Computed values

## BeHg$_{5}$Se$_{4}$Te$_{2}$ (P3m1)
r2SCAN meta-GGA results
cell volume: 353.5 Å³
number of atoms in the cell: 12
volume per atom: 29.46 Å³

## Cd$_{3}$Hg$_{2}$ZnTe$_{6}$ (P3m1)
HSE06 hybrid DFT results
cell volume (12 atoms): 411.7 Å³

## CaMg$_{8}$Be$_{7}$Te$_{16}$ (I$\bar{4}$)
HSEsol results
cell volume: 1802 Å³
number of atoms in the cell: 64
volume per atom: 28.15 Å³

## ordered AgI$_{0.5}$Br$_{0.5}$ (R$\bar{3}$m)
r2SCAN+rVV10 results
cell volume (hexagonal axes, 12 atoms): 309.1 Å³
volume per atom: 25.76 Å³

## Na$_{4}$MgSi$_{2}$Se$_{6}$ (C2)
HSE06 hybrid DFT results
cell volume: 617.1 Å³
number of formula units Z: 2

## LaYO3 (R-3)
SCAN results
cell volume (hexagonal axes, 30 atoms): 477.9 Å³

## Nb4Ru3Al (P4/mmm)
AM05 results
cell volume (Z = 1): 126.8 Å³

## FeMn$_{3}$Te$_{4}$ (C2/m)
MACE-MPA-0 (machine-learned potential) results
cell volume (Z = 2): 359.5 Å³

## NbPBr (P$\bar{6}$m2)
PBE+D3(BJ) results
cell volume (12 atoms): 236.3 Å³

## K2TaSbO6 (Fm-3m)
MACE-MPA-0 (machine-learned potential) results
cell volume (Z = 4): 521.5 Å³

## Li$_{2}$TeBr$_{4}$I$_{2}$ (I4/m)
r2SCAN meta-GGA results
cell volume: 659.3 Å³
number of formula units Z: 2

## AlBN$_{2}$ (P3m1)
PBEsol+D3(BJ) results
cell volume: 32.40 Å³
number of atoms in the cell: 4